First-principles data

Compound	Space group	Functional	Result
ZrZnMgO4	Imma	r²SCAN	isochoric specific heat at 298 K 0.551 J/(g K)
PdSrP2O7	Imma	HSE	calculated band gap 2.55 eV
Sr2SiO4	P21/m	r2SCAN+rVV10	volume 14.5 Å³/atom
Fe8MnTa3	R3m	r²SCAN	states at Fermi level with spin-orbit coupling 0.58 per eV per atom; cohesive energy with spin-orbit coupling 5.32 eV/atom
Pb2SeI2	R-3m	r2SCAN+rVV10 shifted to the HSE06 gap	refractive index at 589 nm (across c) 3.44; refractive index at 589 nm (along c) 3.33
C12H8CdN4O2	P21/c	r2SCAN+rVV10	distance to the next valence band 0.00 eV
GaCuHf4	I422	MACE-MPA-0 (machine-learned potential)	lowest optical phonon at the zone centre (negative if imaginary) 59.59 cm⁻¹
CuTlCs2Br4	Cmcm	r2SCAN+rVV10	mean Bader charge (Cs) 0.84 e; mean Bader charge (Tl) 0.65 e; mean Bader charge (Cu) 0.51 e; mean Bader charge (Br) -0.71 e
YAg2Al3	P6/mmm	r²SCAN	elastic constant (C11) 176 GPa; elastic constant (C12) 53.3 GPa; elastic constant (C13) 58.6 GPa; elastic constant (C33) 197 GPa; elastic constant (C44) 61.9 GPa
IrMnBiO6	P42nm	r2SCAN+U	mean phonon frequency 330 cm-1; Debye temperature of the mean phonon frequency 634 K; widest phonon gap 9 cm-1; zero point energy 61.4 meV/atom; isochoric specific heat at 298 K 0.321 J/(g K)
Ni4TiZr	F-43m	r²SCAN	nearest neighbours (Ni–Ni) 2.39 Å; nearest neighbours (Ti–Ni) 2.81 Å; nearest neighbours (Zr–Ni) 2.81 Å
AlInLi2Se4	I-4	PBEsol+D3	hole mass (harmonic mean over directions) 0.584 m_e